First-principles data

Q: What does DFT (r2SCAN) give for trigonal W4Ti2C3Si3 (P3m1)?
A: The resistivity from phonons at 300 K (in the basal plane) is 70.56 μΩ cm, the resistivity from phonons at 300 K (along c) is 1707 μΩ cm, the electron-phonon coupling constant λ is 0.817 and the electrons' mean free path at 300 K is 2.520 nm.